Computed values

LiBaAs (P$\bar{6}$m2), native lithium interstitial, under the most favorable growth conditions for the defect; r2SCAN+rVV10 with HSE06 band edges (remark: further charges may be stable); E$_{form}$ (E$_{F}$ at midgap) 0.72 eV
LuInO$_{3}$ (P6$_{3}$cm), 600 K; r2SCAN; lattice thermal conductivity κ$_{L}$ in the a direction 4.3 W/(m·K); lattice thermal conductivity along the b axis 4.3 W/(m·K); lattice thermal conductivity along the c axis 5.2 W/(m·K)
BaCu4As2 (Cmmm), on the lattice of BaCu4P2; PBEsol (remark: without LO-TO splitting); highest phonon wavenumber at q = 0 (without LO–TO splitting) 276 cm⁻¹
BiCuNiS3 (P212121); r2SCAN; shear elastic modulus 24.9 GPa; elastic modulus 65.9 GPa; Poisson's ratio 0.32; mass per unit volume 6.19 g/cm^3; hydrostatic bulk modulus 60.1 GPa; A^U 0.71; vs experimental value: density 6.07 g/cm³ (mückeite)
YAu6Si2 (P4/mmm); r2SCAN; Y-site V$_{zz}$ -2.02 ×10²¹ V/m²; Y-site field-gradient asymmetry parameter 0.00; Si-site field-gradient asymmetry parameter 0.00
CaIn$_{5}$Ga (P4/mmm); r2SCAN; reflectance at a wavelength of 450 nm 74 %; reflectance at a wavelength of 550 nm 72 %; reflectance at a wavelength of 633 nm 75 %; reflectance at a wavelength of 650 nm 75 %
(30$\bar{3}$1)-oriented Ni$_{3}$InGa$_{2}$ surface (P6/mmm), non-spin-polarized; r2SCAN; work function φ 4.46 eV
La2MgIr2Al (Ibam); r2SCAN; stiffness coefficient c$_{11}$ 112 GPa; stiffness coefficient c$_{12}$ 62.5 GPa; stiffness coefficient c$_{13}$ 89.5 GPa; stiffness coefficient c$_{22}$ 89.8 GPa; stiffness coefficient c$_{23}$ 66.4 GPa; stiffness coefficient c$_{33}$ 109 GPa
YRhAl5 (P4/mmm); r2SCAN (remark: metallic, and in good metals electrons carry most of the heat); carrier thermal conductivity at room temperature according to the Wiedemann–Franz law 65 W/(m·K); bulk modulus divided by modulus of rigidity 1.40; compressional wave velocity 6.79 km/s; v$_{t}$ 4.11 km/s; average sound velocity 4.54 km/s; θ$_{Debye}$ 516 K; κ$_{L}$,min 1.2 W/(m·K)
Sr$_{4}$Se$_{3}$S (P4/mmm), strontium vacancy, crystallographic site 1b, atomic coordinates (0, 0, 0.5); r2SCAN+rVV10 with HSE06 band edges; number of unpaired electrons per defect of charge -1 1; number of unpaired electrons per defect of charge -2 0.00
ZrFeIrAl (F-43m); r2SCAN; number of electrons in occupied 4d states per Zr atom 3.1; VBM-referenced center of mass of the occupied Zr 4d partial DOS -3.02 eV; number of electrons in occupied 3d states per Fe atom 7.0; VBM-referenced center of mass of the occupied Fe 3d partial DOS -1.26 eV; number of electrons in occupied 5d states per Ir atom 8.0; VBM-referenced center of mass of the occupied Ir 5d partial DOS -3.40 eV
BaLaAgO$_{3}$ (P2$_{1}$/m), n-type carriers; HSE06 with spin–orbit coupling; largest ratio of power factor to scattering time at room temperature 8.6 ×10¹⁰ W/(m K² s); largest ratio of power factor to scattering time at 600 K 23 ×10¹⁰ W/(m K² s); largest ratio of power factor to scattering time at 900 K 33 ×10¹⁰ W/(m K² s)
C9H7N3O (C2/c); r2SCAN+rVV10 shifted to the HSE06 gap; long-wavelength index of refraction 1.86; ε$_{∞}$ 3.45; optical constant n at 589 nm 1.93; long-wavelength birefringence 0.592; optical anisotropy Δn (589 nm) 0.700; Abbe coefficient 14
PdAu$_{4}$Sn (C2/m); r2SCAN; stiffness coefficient c$_{44}$ 22.0 GPa; stiffness coefficient c$_{55}$ 20.0 GPa; stiffness coefficient c$_{66}$ 22.5 GPa; stiffness coefficient c$_{15}$ -1.7 GPa; stiffness coefficient c$_{25}$ 1.2 GPa; stiffness coefficient c$_{35}$ -22.4 GPa
(114)-oriented Fe$_{5}$AlB$_{2}$ surface (I4/mcm); r2SCAN; surface energy per unit area 2.23 J m-2
Ra3GeO5 (I4/mcm); r2SCAN, without spin-orbit coupling, over all directions; electron effective mass 0.31 m₀